Computed values

When Pd9PtIn2 (P4/mmm) is calculated with DFT (r2SCAN), the intraband plasma frequency is 3.80 eV, the r.m.s. Fermi speed is 3.00 ×10⁵ m/s, the resistivity–mean free path product (ρλ) is 12.4 ×10⁻¹⁶ Ω m², the smallest intraband plasma frequency is 3.10 eV, the Drude plasma energy (maximum over directions) is 4.10 eV and the resistivity–mean free path product along the best axis is 10.9 ×10⁻¹⁶ Ω m². When cubic W2Ru6B (Fm-3m) is calculated with DFT (r2SCAN), the intraband plasma frequency is 5.16 eV, the r.m.s. Fermi speed is 5.98 ×10⁵ m/s and the resistivity–mean free path product (ρλ) is 11.8 ×10⁻¹⁶ Ω m². When tetragonal AgZnAl2 (P4mm) is calculated with DFT (r2SCAN), the intraband plasma frequency is 9.03 eV, the r.m.s. Fermi speed is 11.6 ×10⁵ m/s, the resistivity–mean free path product (ρλ) is 7.52 ×10⁻¹⁶ Ω m², the smallest intraband plasma frequency is 8.00 eV, the Drude plasma energy (maximum over directions) is 9.50 eV and the resistivity–mean free path product along the best axis is 6.86 ×10⁻¹⁶ Ω m². We ran DFT (r2SCAN) on rhombohedral Li2BaAl2Ge2 (R-3m) and found that its intraband plasma frequency is 2.05 eV, its r.m.s. Fermi speed is 4.86 ×10⁵ m/s, its resistivity–mean free path product (ρλ) is 60.3 ×10⁻¹⁶ Ω m², its smallest intraband plasma frequency is 1.68 eV, its Drude plasma energy (maximum over directions) is 2.22 eV and its resistivity–mean free path product along the best axis is 49.6 ×10⁻¹⁶ Ω m².